Rh2WIn (P4/mmm) by r2SCAN meta-GGA → reflectance (λ = 450 nm) 53 %, reflectance (λ = 550 nm) 57 %, reflectance (λ = 633 nm) 61 %, reflectance (λ = 650 nm) 62 %
orthorhombic Al4NiTm (Cmcm, no. 63) by r2SCAN meta-GGA → reflectance (λ = 450 nm) 59 %, reflectance (λ = 550 nm) 58 %, reflectance (λ = 633 nm) 57 %, reflectance (λ = 650 nm) 57 %
ZrCuSi2 (I4/mmm) by r2SCAN meta-GGA → reflectance (λ = 450 nm) 54 %, reflectance (λ = 550 nm) 51 %, reflectance (λ = 633 nm) 54 %, reflectance (λ = 650 nm) 54 %
cubic RhMg3Sr (Pm-3m, no. 221) by r2SCAN meta-GGA → reflectance (λ = 450 nm) 49 %, reflectance (λ = 550 nm) 46 %, reflectance (λ = 633 nm) 41 %, reflectance (λ = 650 nm) 40 %
orthorhombic GaZnAg4 (Pmm2, no. 25) by r2SCAN meta-GGA → reflectance (λ = 450 nm) 67 %, reflectance (λ = 550 nm) 71 %, reflectance (λ = 633 nm) 77 %, reflectance (λ = 650 nm) 77 %
cubic RhCoMnGe (F-43m, no. 216) by r2SCAN meta-GGA → reflectance (λ = 450 nm) 51 %, reflectance (λ = 550 nm) 47 %, reflectance (λ = 633 nm) 41 %, reflectance (λ = 650 nm) 41 %
tetragonal IrNiTa2 (I4/mmm, no. 139) by r2SCAN meta-GGA → reflectance (λ = 450 nm) 58 %, reflectance (λ = 550 nm) 64 %, reflectance (λ = 633 nm) 62 %, reflectance (λ = 650 nm) 61 %
Mg2Cu2Zn (C2/c) by r2SCAN meta-GGA → reflectance (λ = 450 nm) 73 %, reflectance (λ = 550 nm) 79 %, reflectance (λ = 633 nm) 80 %, reflectance (λ = 650 nm) 81 %
monoclinic Sn2Pt2Sr (C2/m, no. 12) by r2SCAN meta-GGA → reflectance (λ = 450 nm) 37 %, reflectance (λ = 550 nm) 56 %, reflectance (λ = 633 nm) 58 %, reflectance (λ = 650 nm) 58 %
orthorhombic Zn9Ru2La3 (Immm, no. 71) by r2SCAN meta-GGA → reflectance (λ = 450 nm) 56 %, reflectance (λ = 550 nm) 63 %, reflectance (λ = 633 nm) 65 %, reflectance (λ = 650 nm) 65 %
orthorhombic Pd3Y2Ge5 (Ibam, no. 72) by r2SCAN meta-GGA → reflectance (λ = 450 nm) 51 %, reflectance (λ = 550 nm) 53 %, reflectance (λ = 633 nm) 55 %, reflectance (λ = 650 nm) 56 %
tetragonal AgNi2Mg3 (P4/mmm, no. 123) by r2SCAN meta-GGA → reflectance (λ = 450 nm) 61 %, reflectance (λ = 550 nm) 55 %, reflectance (λ = 633 nm) 61 %, reflectance (λ = 650 nm) 63 %
cubic GaAgZr2 (Fm-3m, no. 225) by r2SCAN meta-GGA → reflectance (λ = 450 nm) 47 %, reflectance (λ = 550 nm) 53 %, reflectance (λ = 633 nm) 56 %, reflectance (λ = 650 nm) 56 %
cubic Mn6Mg4KO15 (Im-3m, no. 229) by r2SCAN+U → reflectance (λ = 450 nm) 16 %, reflectance (λ = 550 nm) 10 %, reflectance (λ = 633 nm) 7 %, reflectance (λ = 650 nm) 6 %
monoclinic Pd2Sr3Ge4 (C2/m, no. 12) by r2SCAN meta-GGA → reflectance (λ = 450 nm) 41 %, reflectance (λ = 550 nm) 46 %, reflectance (λ = 633 nm) 40 %, reflectance (λ = 650 nm) 40 %
monoclinic AgZr4Si4 (C2/m, no. 12) by r2SCAN meta-GGA → reflectance (λ = 450 nm) 45 %, reflectance (λ = 550 nm) 49 %, reflectance (λ = 633 nm) 49 %, reflectance (λ = 650 nm) 50 %